Computed values

Within r²SCAN with HSE06 band edges, Sm on In's site in Sc3InS6 (R3) (in the growth that favours it most) is found to have a formation energy with the Fermi level at midgap of 0.32 eV.